DFT results

Calculations on TaS4 (space group C2/c, no. 15) with r2SCAN+rVV10 yield a nearest neighbours (S–S) of 2.07 Å and a nearest neighbours (Ta–S) of 2.48 Å.
With r2SCAN+rVV10, we obtain for Ag2BiAlSe4 (space group Pmn21, no. 31) a nearest neighbours (Al–Se) of 2.36 Å, a nearest neighbours (Ag–Se) of 2.62 Å and a nearest neighbours (Bi–Se) of 2.72 Å.
Calculations on Na5SiP3 (space group P21/c, no. 14) with r2SCAN yield a nearest neighbours (Si–P) of 2.26 Å and a nearest neighbours (Na–P) of 2.84 Å.
Calculations on Cs2TiI2Br4 (space group I4/mmm, no. 139) with r2SCAN+rVV10 yield a nearest neighbours (Ti–Br) of 2.51 Å, a nearest neighbours (Ti–I) of 2.78 Å and a nearest neighbours (Cs–Br) of 3.85 Å.
With r2SCAN, we obtain for Rb2LiGaF6 (space group R-3m, no. 166) a nearest neighbours (Ga–F) of 1.89 Å, a nearest neighbours (Li–F) of 2.02 Å and a nearest neighbours (Rb–F) of 2.86 Å.
With r2SCAN, we obtain for GeIrTe (space group P21, no. 4) a nearest neighbours (Ge–Ir) of 2.44 Å and a nearest neighbours (Ir–Te) of 2.60 Å.
With r2SCAN, we obtain for inverse Heusler Mn2RhGa (space group F-43m) a nearest neighbours (Mn–Mn) of 2.62 Å, a nearest neighbours (Mn–Rh) of 2.62 Å and a nearest neighbours (Rh–Ga) of 2.62 Å.
Calculations on Sc13Co2 (space group P-1, no. 2) with r2SCAN yield a nearest neighbours (Sc–Co) of 2.46 Å and a nearest neighbours (Sc–Sc) of 3.18 Å.
With r2SCAN, we obtain for SrRuIrP2 (space group I-4m2, no. 119) a nearest neighbours (Ir–P) of 2.33 Å, a nearest neighbours (Ru–P) of 2.33 Å and a nearest neighbours (Sr–P) of 3.31 Å.
With r2SCAN, we obtain for Nb2V2W3 (space group C2/m) a nearest neighbours (V–V) of 2.63 Å, a nearest neighbours (Nb–W) of 2.69 Å, a nearest neighbours (V–W) of 2.69 Å and a nearest neighbours (W–W) of 2.73 Å.
Calculations on Ag2Ni3F8 (space group C2/m, no. 12) with r2SCAN+U yield a nearest neighbours (Ni–F) of 1.98 Å and a nearest neighbours (Ag–F) of 2.35 Å.
With r2SCAN, we obtain for La3ScAu2 (space group Ibam, no. 72) a nearest neighbours (Sc–Au) of 2.79 Å and a nearest neighbours (La–Au) of 2.97 Å.